At the r²SCAN level, Zr2RuPtBi2 [I-42d] (at 300 K) shows a frequency below which heat is carried (50%) of 47 cm-1 and a frequency below which heat is carried (90%) of 90 cm-1.
At the r2SCAN with spin–orbit coupling level, electron carriers in MgSb2O6 [#136] shows a Seebeck coefficient at 900 K (doping 1e+18 per cm³) of -487 μV/K, a Seebeck coefficient at 900 K (doping 1e+19 per cm³) of -292 μV/K and a Seebeck coefficient at 900 K (doping 1e+20 per cm³) of -121 μV/K.
According to r²SCAN, NbCr2Si6 [#21] has a states at the Fermi level of 0.14 per eV per atom.
As measured, unstrained CoFe (Pm-3m) has an ordered moment of 2.9 μB (for Fe, ordered alloy, neutron diffraction and magnetometer). According to HSE, CoFe [Pnma] (on the lattice of CoRh) has a density of states within about 0.2 eV of the Fermi level of 0.285 states/eV per atom, a spin polarisation near the Fermi level of -19.83 % and a largest spin moment on one atom of 3.331 μB.
According to r2SCAN+rVV10, Rb2TbDyS4 [#10] has a hole mass (along b) of 0.62 m_e, a hole mass (along a) of 0.63 m_e and a hole mass (normal to the ab plane) of 4.3 m_e.
In experiments on Mg2As2O7 (C2/m), the density is 3.982 g/cm³ (thortveitite type, directly measured density). According to r²SCAN, thortveitite-type Mg2As2O7 has an energy above hull of 0.0 meV/atom, a cohesive energy of 4.69 eV/atom and a density of 3.97 g/cm³.
According to TASK, LiAgCaPbBr6 [#146] has an electron effective mass of 1.83 electron masses.
According to r²SCAN, LiCu2Ge [Fm-3m] (remark: metallic, and in good metals electrons carry most of the heat) has an electronic thermal conductivity by Wiedemann Franz at 300 K of 100 W/(m K), a bulk over shear modulus of 2.29, a longitudinal sound speed of 4.85 km/s, a transverse sound speed of 2.55 km/s, a mean sound speed of 2.85 km/s, a Debye temperature of 367 K and a minimum lattice thermal conductivity of 1.0 W/(m K).
According to r²SCAN, Hf4N5 [#87] has a bulk modulus of 228 GPa.
According to r2SCAN+U, KCr3O8 [#12] has a magnetic moment of 0.00 μB per atom.
At the the study of doping limits (r2SCAN, against HSE06's band edges) level, CaTi2O5 [#59] shows a n-type doping limit below the conduction-band bottom of -0.41 eV and a p-type doping limit above the valence-band top of 1.67 eV.
At the r²SCAN level, Ti6WFe5 [Immm] shows a states at the Fermi level of 0.73 per eV per atom.
According to r²SCAN, La4Sn5Si2 [P2/m] has a bulk modulus of 62 GPa.
At the r2SCAN with HSE06 band edges level, interstitial O in cristobalite-type BAsO4 [I-4] (in the growth that favours it most) shows a formation energy with Fermi level at valence band top (charge +1) of 1.47 eV, a formation energy with Fermi level at valence band top (charge 0) of 3.58 eV, a formation energy with Fermi level at valence band top (charge -1) of 7.45 eV and a formation energy with Fermi level at valence band top (charge -2) of 12.35 eV.
According to HSE06 with spin–orbit coupling, electrons in YMgInS4 [Imma] has a Seebeck coefficient at 600 K (doping 1e+18 per cm³) of -390 μV/K, a Seebeck coefficient at 600 K (doping 1e+19 per cm³) of -202 μV/K and a Seebeck coefficient at 600 K (doping 1e+20 per cm³) of -67 μV/K.
According to r2SCAN+rVV10, 121Sb Mössbauer spectroscopy of Rb2PdSb2 [#63] has an isomer shift against InSb (Sb) of -0.01 mm/s, a quadrupole coupling (Sb) of -10.01 mm/s, a field gradient Vzz (Sb) of 22.8 ×10²¹ V/m² and a field gradient's asymmetry (Sb) of 0.06.